DFT results

* InGa2AlSe6 (C2/c): r2SCAN+rVV10 shifted to the HSE06 gap refractive index at 589 nm in a direction 30° from the a axis 3.12, refractive index n along [010] at λ = 589 nm 3.24, principal index of refraction at λ = 589 nm with vibration direction 42° from c 3.40
* Ca3Fe2(SeO3)6 (R-3c): r2SCAN+U shifted to the HSE06 gap ordinary refractive index at 589 nm 2.00, refractive index n in the crystallographic c direction at λ = 589 nm 1.87
* TlCuPu2S4 (Cmcm): r2SCAN shifted to the HSE06 gap refractive index along the a axis at 589 nm 3.11, refractive index n along [010] at λ = 589 nm 2.68, refractive index n in the crystallographic c direction at λ = 589 nm 2.96
* KMg2AlF8 (C2/m): r2SCAN shifted to the HSE06 gap refractive index at 589 nm nearly normal to the bc plane 1.35, refractive index n along [010] at λ = 589 nm 1.36, principal index of refraction at λ = 589 nm with vibration direction 5° from c 1.36